Computed values

r²SCAN+U gives SnMnMgO4 in Imma a per-axis rms displacement of Mg atoms from equilibrium at 298 K of 0.075 angstrom, a per-axis rms displacement of Mn atoms from equilibrium at 298 K of 0.080 angstrom, a per-axis rms displacement of Sn atoms from equilibrium at 298 K of 0.061 angstrom and a per-axis rms displacement of O atoms from equilibrium at 298 K of 0.075 angstrom.
HSE06 gives Cu2GaScO4 in P-6m2 (2/2 superlattice) a calculated band-gap energy of 2.4 eV.
r²SCAN gives GaInZnZr in Pmmm a plasma frequency of 5.72 eV, a Fermi velocity vF (rms) of 9.49 ×10⁵ m/s, a bulk resistivity × electron mean free path of 15.0 ×10⁻¹⁶ Ω m², a lowest free-carrier plasma energy of 5.52 eV, a highest plasma frequency ωp in any direction of 5.95 eV and a product of resistivity and electron mean free path along the most favourable axis of 13.9 ×10⁻¹⁶ Ω m².
PBEsol predicts that CdZn2BeS4 in P-42m has a static relative permittivity of 9.
r²SCAN gives ScRbPo2 in R-3m a lattice thermal conductivity along the a axis at 300 K from the Boltzmann transport equation with r2SCAN of 2.36 W/m·K, a component of the lattice thermal conductivity tensor along b at 300 K (DFT-r2SCAN, BTE) of 2.36 W/m·K, a c-axis phonon thermal conductivity κph at T = 300 K (Boltzmann transport equation, r²SCAN meta-GGA) of 1.93 W/m·K, a phonon mean-free-path at a normalised accumulated thermal conductivity of 0.5 at 300 K (Peierls–Boltzmann equation, r²SCAN) of 12.8 nm, a directionally averaged lattice thermal conductivity κl at 300 K for a monoisotopic composition (Peierls–Boltzmann equation, r2SCAN) of 2.22 W/m·K and a fractional four-phonon contribution to the inverse lifetime of heat-carrying phonons at 300 K from Boltzmann transport theory at the r2SCAN level of 11.6 %.
r²SCAN+U gives Co3Mg2O8 in P-1 a ⟨q_Bader⟩(Mg) of 1.77 e, a ⟨q_Bader⟩(Co) of 1.68 e and a ⟨q_Bader⟩(O) of -1.07 e.
RPA+ on r²SCAN's orbitals gives interstitial nitrogen diffusion in zinc-blende GaAs (1- charge state) a 3D migration barrier of 1.63 eV.
r²SCAN predicts that TaMnCoGa in F-43m (at 600 K) has a lattice heat conductivity of 9.5 W/m·K, a lattice thermal conductivity κl in the absence of isotopic disorder of 9.7 W/m·K, a κL at 100 nm grain size of 7.0 W/m·K, a phononic thermal diffusivity of 3.0 mm²/s, a volumetric heat capacity at constant volume of 3.16 MJ/(m³ K) and an anharmonic phonon linewidth as a percentage of phonon frequency (weighted by heat capacity) of 0.81.
r²SCAN with HSE06 band edges predicts that a missing oxygen atom in ordered Ba0.5Sr0.5O in R-3m (remark: further charges may be stable) has a (2+/1+) charge transition level above the VBM of 2.60 eV and a (2+/1+) charge transition level below the CBM of 1.40 eV.
r²SCAN+rVV10 gives Lu3Sb2Te3 in I4/mmm an E_f of -1.2 eV atom⁻¹.
r²SCAN + SOC gives holes in Ag2ZnGeS4 in Pmn21 (remark: The undoped crystal's own electrons and holes change the coefficient by 10 μV/K or more up to 10¹⁸ per cm³ at 900 K, and the second set's often at heavier doping and lower temperature too. Those values hang on the gap, and on giving electrons and holes the same relaxation time. r2SCAN usually makes a gap too narrow. HSE06 gives these bands a gap of 1.89 eV) an absolute Seebeck coefficient S(T = 900 K) at doping level N = 1e+18 cm⁻³ of 709 μV K⁻¹, an absolute Seebeck coefficient S(T = 900 K) at doping level N = 1e+19 cm⁻³ of 522 μV K⁻¹, an absolute Seebeck coefficient S(T = 900 K) at doping level N = 1e+20 cm⁻³ of 327 μV K⁻¹ and an absolute Seebeck coefficient S(T = 900 K) at doping level N = 1e+21 cm⁻³ of 149 μV K⁻¹.
r²SCAN + SOC predicts that In2Ba in Imma (remark: The undoped crystal's own electrons and holes change the coefficient by 10 μV/K or more up to 10²¹ per cm³ at 300 K, up to 10²¹ at 600 K and up to 10²¹ at 900 K, and the second set's often at heavier doping and lower temperature too. Those values hang on the overlap, and on giving electrons and holes the same relaxation time. r2SCAN can close a real gap. HSE06 gives these bands no gap) has an a-axis electrical conductivity per relaxation time σ/τ of the undoped material at 300 K of 140 ×10¹⁸ per Ω m s, an a-axis electrical conductivity per relaxation time σ/τ of the undoped material at 600 K of 140 ×10¹⁸ per Ω m s, an a-axis electrical conductivity per relaxation time σ/τ of the undoped material at 900 K of 140 ×10¹⁸ per Ω m s, a b-axis electrical conductivity per relaxation time σ/τ of the undoped material at 300 K of 59 ×10¹⁸ per Ω m s, a b-axis electrical conductivity per relaxation time σ/τ of the undoped material at 600 K of 61 ×10¹⁸ per Ω m s and a b-axis electrical conductivity per relaxation time σ/τ of the undoped material at 900 K of 65 ×10¹⁸ per Ω m s.